DFT results

Formula & Theory & Remark & Result \\
\hline
tetragonal LuVO$_4$(100) deposited on hexagonal MoTe$_2$(0001) & r2SCAN+rVV10 & - & work of separation (WoS) 0.38 J m⁻²; minimum atom–atom distance between film and substrate 3.13 Å; interface dipole 0.22 eV \\
ZrO$_2$(210) (polar orthorhombic hafnia structure) covered by V(110) & r2SCAN+rVV10 & this method failed a lab check: a work of adhesion's change between two substrates & interfacial cleavage energy 2.17 J m⁻²; work of adhesion (capped at twice the metal surface energy) 2.17 J m⁻²; θ$_c$ 105 ° \\